r2SCAN+rVV10 with HSE06 band edges run on trigonal barium magnesium niobate (10-12)/orthorhombic potassium niobate (010), fit 2 finished: valence offset (film less substrate) = -0.00906 eV, conduction offset (film less substrate) = 0.959 eV
r2SCAN+rVV10 run on tetragonal krypton difluoride (101) covered by cubic iridium(110) (remark: this method failed a lab check: work of separation) finished: work of separation = 3.32 J/m²
HSE06 + SOC run on tetragonal silver indium sulfide, valence-band holes finished: highest power factor over relaxation time (with a coefficient of at least 100 microvolt per K, 300 K) = 10 ×10¹⁰ W/(m K² s)
PBEsol run on Mo5Ge3C (P63/mcm), W substituting for Mo (8-fold site), 1 in 20 finished: density of states within about 0.4 eV of the Fermi level = 0.720 states/eV per atom
r2SCAN run on Na4RhPu3S8 (R-3m) finished: magnetisation = 0.49 T
r2SCAN+rVV10 run on Sn₂Cd₂AsP₃ (C2) finished: nearest neighbours (Sn–P) = 2.52 Å, nearest neighbours (Cd–P) = 2.56 Å, nearest neighbours (Sn–As) = 2.60 Å
r2SCAN+U run on Tl2CuMnCl6 (I4/m) finished: elastic constant (C11) = 59.5 GPa, elastic constant (C12) = 22.0 GPa, elastic constant (C13) = 23.2 GPa, elastic constant (C33) = 33.4 GPa, elastic constant (C44) = 10.4 GPa, elastic constant (C66) = 21.2 GPa
r2SCAN run on Sr3GeO5 (I4cm) (remark: signs depend on the cell's orientation) finished: piezoelectric stress coefficient (e15) = 0.23 C/m², piezoelectric stress coefficient (e31) = 0.55 C/m², piezoelectric stress coefficient (e33) = 2.09 C/m²
HSE06 run on F-43m InP(110) on F-43m GaSb(110) finished: valence offset (film less substrate) = -1.08 eV
r2SCAN shifted to the HSE06 gap + SOC run on Cs4Mg2PbSn (Amm2) finished: refractive index at 589 nm (along a) = 2.85, refractive index at 589 nm (along b) = 2.44, refractive index at 589 nm (along c) = 2.82
r2SCAN + SOC run on brucite (magnesium hydroxide), negative charge carriers (e⁻) finished: Seebeck coefficient at 300 K (doping 1e+18 per cm³) = -392 μV/K, Seebeck coefficient at 300 K (doping 1e+19 per cm³) = -203 μV/K, Seebeck coefficient at 300 K (doping 1e+20 per cm³) = -63 μV/K
r2SCAN+rVV10 run on cubic tetracalcium trialuminate (100) covered by cubic aluminum(100) finished: shortest distance across = 1.79 Å, interface dipole = 1.76 eV
r2SCAN+D3(BJ)-ATM run on CaSr₃N₂F₂ (R-3m) (remark: doubtful: it includes the strain energy of another functional's geometry) finished: energy of mixing from Sr2NF and Ca2NF in the Fd-3m structure = 17.43 meV/atom
r2SCAN+rVV10 run on rhombohedral copper indium oxide (01-12) covered by cubic silver(110) finished: shortest distance across = 2.27 Å, interface dipole = -0.169 eV
r2SCAN run on MgNbOsAl (F-43m) finished: Poisson's ratio (Hill average) = 0.299, longitudinal speed of sound in a polycrystal = 5.765 km/s, transverse speed of sound in a polycrystal = 3.088 km/s, elastic Debye temperature = 411.9 K
r2SCAN run on Bi(SeO3)Cl (Pnma), at 300 K finished: cubic forces at classical thermal displacements percent of harmonic = 15, four phonon percent of heat carrying phonons scattering = 16, tunnelling percent of conductivity = 31